{"compound": "CdMg2Se3", "space_group": "Cmc2_1, orthorhombic", "system": "carriers: holes", "method": "PBEsol, with the gap widened to HSE06's", "electronic permittivity with the gap widened to HSE06's": 4.7, "static permittivity with the gap widened to HSE06's": 7.6}